[r²SCAN+rVV10] tetragonal Cu₂CrSnS₄ (space group No. 121): conventional cell volume (Z = 2) = 318.4 Å³, volume per atom = 19.90 Å³
[PBEsol] hexagonal NiCu (space group No. 187): unit cell volume (Z = 1) = 21.59 Å³
[PBEsol] HfSn3O8 (space group P2): cell volume V = 144.0 Å³, number of formula units Z = 1, volume per atom = 12.00 Å³
[LAK] Ca4Pt (space group Pm-3m): unit cell volume (Z = 1) = 186.5 Å³
[r2SCAN] tetragonal La₂Cu₂O₅ (space group No. 84): conventional cell volume (18 atoms) = 244.4 Å³
[PET-MAD-S 1.6+D3(BJ) (machine-learned potential)] hexagonal AlBNP (space group No. 187): conventional cell volume = 57.38 Å³, number of formula units Z = 1
[AM05] monoclinic Al₂Si₂O₇ (space group No. 12): volume of the conventional unit cell (22 atoms) = 217.2 Å³
[HISS] rhombohedral Cd₂Zn₃STe₄ (space group No. 160): unit cell volume (hexagonal axes, 30 atoms) = 870.9 Å³
[BEEF-vdW] orthorhombic CaPdCoP₂ (space group No. 22): cell volume = 314.7 Å³, number of atoms in the cell = 20, volume per atom = 15.74 Å³
[SevenNet-l3i5 (machine-learned potential)] monoclinic Ag₃Cu₉Sn₄ (space group No. 6): volume of the unit cell = 251.6 Å³, number of formula units Z = 1
[r²SCAN+rVV10] rhombohedral HgPtF₆ (space group No. 148): unit-cell volume (hexagonal axes) = 327.1 Å³, number of formula units Z = 3, volume per atom = 13.63 Å³
[r²SCAN+U] monoclinic Fe₄Ga₃AlO₁₂ (space group No. 6): volume of the conventional unit cell = 212.6 Å³, number of atoms in the cell = 20